Computed values

## Mn2PBr (P3m1, No. 156)
rev-vdW-DF2 results
unit cell volume (4 atoms): 85.79 Å³

## HgMgSeTe (P-4m2, No. 115)
PBEsol results
unit cell volume: 244.6 Å³
number of formula units Z: 2

## ZnPbHg6Te8 (Pm, No. 6)
PET-OMAD-S (machine-learned potential) results
unit cell volume (Z = 1): 558.9 Å³

## Cs2PdBi2 (Cmcm, No. 63)
HSE06 results
unit cell volume (Z = 4): 848.5 Å³

## RbBa2HfO4F (I4/mcm, No. 140)
r²SCAN results
unit cell volume: 685.4 Å³
number of formula units Z: 4
volume per atom: 19.04 Å³

## Tl2MoBr5I (I4mm, No. 107)
r²SCAN results
unit cell volume: 594.6 Å³
number of atoms in the cell: 18

## spinel CuV2S4
LAK results
unit cell volume (Z = 8): 1002 Å³

## Cs2RbHgCl5 (Cmc2_1, No. 36)
r²SCAN+rVV10 results
unit cell volume: 1206 Å³
number of atoms in the cell: 36

## Ti2PtCu (P4/mmm, No. 123)
PBE results
unit cell volume: 61.13 Å³
number of formula units Z: 1

## Y2LaNi (P4mm, No. 99)
LDA results
unit cell volume: 99.98 Å³
number of formula units Z: 1

## Cu2ZnO4 (I4_1/a, No. 88)
PET-MAD-S 1.6 (machine-learned potential) results
unit cell volume (Z = 4): 270.9 Å³

## Ga2O3 (P-3m1)
PBEsol results
unit cell volume: 53.67 Å³
number of atoms in the cell: 5
volume per atom: 10.73 Å³

## CrPd6In (P4/mmm, No. 123)
PBEsol results
unit cell volume (8 atoms): 119.1 Å³

## GeC (P-6m2, No. 187)
r²SCAN results
unit cell volume (8 atoms): 97.20 Å³

## AsS (C2/m)
SCAN+rVV10 results
remark: doubtful: it relaxed to a cell whose proportions differ from the given one's by over 8%
unit cell volume: 195.5 Å³
number of formula units Z: 4

## Cs3RbK2As2 (P3m1, No. 156)
PET-MAD-S 1.6 (machine-learned potential) results
unit cell volume: 347.8 Å³
number of formula units Z: 1
volume per atom: 43.48 Å³

## PtZnGe4N4 (P42/mcm)
PBEsol results
unit cell volume (20 atoms): 623.7 Å³

## AgCu7 (Fm-3m)
EAM (force field) results
unit cell volume (Z = 4): 405.3 Å³

## LaTeCl (P6_3mc, No. 186)
rev-vdW-DF2 results
unit cell volume (6 atoms): 199.3 Å³

## Ti2B2N (R-3m)
PBE results
unit cell volume (hexagonal axes): 135.2 Å³
number of formula units Z: 3

## TiMoSe4 (P-6m2, No. 187)
GFN1-xTB (tight binding) results
remark: doubtful: it relaxed to a cell whose proportions differ from the given one's by over 8%
unit cell volume: 119.0 Å³
number of atoms in the cell: 6
volume per atom: 19.83 Å³

## Os2Co3Ge (P-3m1, No. 164)
BEEF-vdW results
remark: doubtful
unit cell volume: 75.59 Å³
number of atoms in the cell: 6

## Sc4PdPt2Ga (R-3m, No. 166)
r²SCAN results
unit cell volume (hexagonal axes): 431.9 Å³
number of formula units Z: 3

## Nb3Al2C2 (P-6m2, No. 187)
r²SCAN results
unit cell volume: 102.5 Å³
number of atoms in the cell: 7